Computed values

formula & symmetry & case & functional & remark & result \\
\hline
ordered InP₀.₁₂₅As₀.₆₂₅Sb₀.₂₅ & R3m, No. 160 & - & GGA-PBEsol & metallic, and in good metals electrons carry most of the heat; the lattice part leaves out scattering by electrons, so may be too high & lowest optical phonon frequency at Γ (imaginary shown as negative) 20.35 cm⁻¹; average κL at 300 K 8.054 W/(m K); 300 K lattice thermal conductivity (LTC) transverse to the c axis 8.674 W/(m K); κph ∥ c at 300 K 6.813 W/(m K); average lattice thermal conductivity of the isotopically pure crystal at 300 K 8.073 W/(m K) \\
Ga₂Al₄N₃As₃ & Cm, No. 8 & +1.6% uniaxial strain parallel to [100] & GGA-PBEsol & - & lowest optical phonon frequency at Γ (imaginary shown as negative) 49.05 cm⁻¹ \\
ordered In₀.₇₅Ga₀.₂₅Sb & I4̄2m, No. 121 & - & r²SCAN & - & lowest optical phonon frequency at Γ (imaginary shown as negative) 44.07 cm⁻¹ \\
iron lead germanide Fe₃PbGe₂ & P6̄m2, No. 187 & - & r²SCAN & - & lowest optical phonon frequency at Γ (imaginary shown as negative) 92.12 cm⁻¹ \\
cubic perovskite cesium magnesium trichloride & - & P = 4 GPa & GGA-PBEsol & - & lowest optical phonon frequency at Γ (imaginary shown as negative) 95.15 cm⁻¹; orientationally averaged electronic relative permittivity εr,∞ 3.243; n∞ (orientational average) 1.801; birefringence (ne − no) 0.000 \\
LiBaScSb2 & I-4m2 & - & GGA-PBEsol & - & lowest optical phonon frequency at Γ (imaginary shown as negative) 69.01 cm⁻¹ \\
In2S3 & C2/m & - & rVV10 & - & lowest optical phonon frequency at Γ (imaginary shown as negative) -43.81 cm⁻¹ \\
V2Pt3Zn & P4/mmm & -1.5% uniaxial strain along [001] & GGA-PBEsol & - & lowest optical phonon frequency at Γ (imaginary shown as negative) 70.15 cm⁻¹ \\